{"compound": "Mg(ClO4)2", "space_group": "P-3", "method": "DFT (r2SCAN)", "magnetic moment [μB per atom]": 0.00}
{"compound": "NbMo3Co3", "space_group": "P-6m2", "method": "r2SCAN+rVV10", "magnetic moment [μB per atom]": 0.26}